First-principles data

Q: What does r2SCAN meta-GGA give for tetragonal InHg2AgTe4 [I-42m]?
A: The free path beyond which half of the heat is carried at 300 K by the Boltzmann equation in r2SCAN is 43.0 nm and the share of the heat-carrying phonons' scattering that is by four-phonon collisions at 300 K by the Boltzmann equation in r2SCAN is 40.3 %.